Calculations on GeNi4P3Sr2 (P4mm, No. 99) with r2SCAN yield a DOS at the Fermi level of 0.60 per eV per atom.

Calculations on Pt4Sn12Sr (Im-3, No. 204) with r2SCAN yield a DOS at the Fermi level of 0.45 per eV per atom.

With r2SCAN, we obtain for AgNbNi4 (F-43m, No. 216) a DOS at the Fermi level of 0.54 per eV per atom.

Calculations on Pd7Pt4W (P-1, No. 2) with r2SCAN yield a DOS at the Fermi level of 0.92 per eV per atom.

With r2SCAN, we obtain for Al4Au3Sr (P4/mmm, No. 123) a DOS at the Fermi level of 0.37 per eV per atom.

With r2SCAN+rVV10, we obtain for La2BiAs (P63/mmc) a DOS at the Fermi level of 0.12 per eV per atom.

Calculations on Hf3RhO (Cmcm) with r2SCAN yield a DOS at the Fermi level of 0.41 per eV per atom.

With r2SCAN+rVV10, we obtain for Bi3Y4 (I-43d, No. 220) a DOS at the Fermi level of 0.30 per eV per atom.

With r2SCAN, we obtain for PtSiY (I41md, No. 109) a DOS at the Fermi level of 0.52 per eV per atom.

Calculations on As2BaCaPd2 (P-3m1, No. 164) with r2SCAN yield a DOS at the Fermi level of 0.66 per eV per atom.

With r2SCAN, we obtain for C15Cr5La12 (P-62m, No. 189) a DOS at the Fermi level of 0.19 per eV per atom.

With r2SCAN, we obtain for BaRh4Ge6 (I-42m) a DOS at the Fermi level of 0.26 per eV per atom.

Calculations on RhSnS3 (P21/m) with r2SCAN+rVV10 yield a DOS at the Fermi level of 0.37 per eV per atom.

With r2SCAN, we obtain for F5K2Rb2 (Cmce, No. 64) a DOS at the Fermi level of 1.17 per eV per atom.

Calculations on AuSn2SrZn (I-4m2, No. 119) with r2SCAN yield a DOS at the Fermi level of 0.24 per eV per atom.

With r2SCAN, we obtain for Ag2Ca5 (C2/c, No. 15) a DOS at the Fermi level of 0.82 per eV per atom.